Simulation summary

| Formula | Space group | Case | Theory | Result |
|---|---|---|---|---|
| NaSnF5 | C2/c, No. 15 | - | r2SCAN | energy above hull 0.0 meV/atom; cohesive energy 4.07 eV/atom; density 3.59 g/cm³; formation energy with spin-orbit coupling -2.822 eV/atom |
| CdGa2SnAs4 | I-42m, No. 121 | - | r²SCAN+rVV10 | elastic constant (C11) 95.2 GPa; elastic constant (C12) 49.7 GPa; elastic constant (C13) 50.1 GPa; elastic constant (C33) 97.4 GPa; elastic constant (C44) 44.5 GPa; elastic constant (C66) 45.0 GPa |
| Nb3Mo3SnSi | R3, No. 146 | - | r2SCAN | interband ε2 (3 eV) 24; interband ε2 (5 eV) 11 |
| Ba3Cu2O6 | I4/mmm, No. 139 | - | HSE06 | sizes of the largest moments within atomic spheres (Cu) 0.86 μB; sizes of the largest moments within atomic spheres (O) 0.39 μB |
| Ba2TiS4 | P2_1/m, No. 11 | substitutional phosphorus on the sulfur site (P_{S}), 2e site (0.63, 0.25, 0.95) | r²SCAN+rVV10 with HSE06 band edges | transition level above valence band (+3/+1) 0.65 eV; transition level below conduction band (+3/+1) 2.66 eV; transition level above valence band (+1/-1) 1.52 eV; transition level below conduction band (+1/-1) 1.78 eV |
| InPF6 | R-3 | - | HSE06 | density 3.459 g/cm³; mean distance to the nearest neighbour 1.796 Å; lattice constant a 7.524 Å; lattice constant c 7.630 Å; mean distance from the P site to its 6 nearest neighbours 1.615 Å |
| LaRh3Si2 | Imma, No. 74 | (010) surface plane, terminated by half a layer of LaRh, with Si beneath | r2SCAN | surface energy 1.96 J/m² |
| MnPd3Zn12 | P4/mmm, No. 123 | - | r2SCAN | states at the Fermi level per eV per atom of its element (Mn 3d) 0.85; states at the Fermi level per eV per atom of its element (Pd 4d) 0.15; states at the Fermi level per eV per atom of its element (Zn 3d) 0.007 |